With r2SCAN, we obtain for the (10-11) surface of Co₃Ru (space group P-6m2) (outermost layer Co, subsurface Ru) a work function Φ of 4.64 eV.
Calculations on the (011) surface of BaAg₂GaSn (space group Imm2) (outermost layer a half layer of Ba, subsurface Sn) with r2SCAN yield a work function Φ of 2.76 eV.
With PBEsol, we obtain for the (10-10) surface of CeRhPb (space group P-62m) (6.5 Å film) a work function Φ of 3.06 eV.
With r2SCAN, we obtain for the (112) surface of Ti₄Cr₂InGe (space group P-4m2) a work function Φ of 4.19 eV.
With r2SCAN, we obtain for the (101) surface of BaSc₂As₂ (space group I4/mmm) (12.5 Å film) a work function Φ of 3.07 eV.
Calculations on the (10-17) surface of V₂Mn₂C₃ (space group R-3m) with r2SCAN yield a work function Φ of 4.29 eV.
With r2SCAN, we obtain for the (10-12) surface of ZrTi2N (space group P63/mmc) a work function Φ of 3.71 eV.
Calculations on the (11-20) surface of Mn3Si (space group P63/mmc) with r2SCAN yield a work function Φ of 4.01 eV.